Computed values

trigonal In2AlP3 in P-3m1, #164 was studied in PBE, where its cell volume equals 117.3 Å³ and its number of atoms in the cell equals 6.
Within r²SCAN, LaInO3 in Imma is found to have a volume of the unit cell of 283.4 Å³ and a number of formula units Z of 4.
orthorhombic MgSe2 in Pnnm, #58 was studied in PET-OMat-S (machine-learned potential), where its cell volume (6 atoms) equals 142.5 Å³.
Within PET-OMat-S (machine-learned potential), MoCr4Al in F-43m is found to have a volume of the unit cell (Z = 4) of 309.7 Å³.
monoclinic NaSbS2 in C2/c was studied in r²SCAN, where its cell volume V (Z = 4) equals 392.6 Å³.
Within vdW-DF-cx, Li2CuPS4 in I-42m is found to have a unit cell volume of 297.6 Å³ and a number of atoms in the cell of 16.
monoclinic Fe2SbAsS2 in P21, #4 was studied in PBEsol, where its unit cell volume equals 179.7 Å³ and its number of formula units Z equals 2.
SnGe9 in Imm2 was studied in PBE, where its volume of the unit cell equals 501.8 Å³ and its number of atoms in the cell equals 20.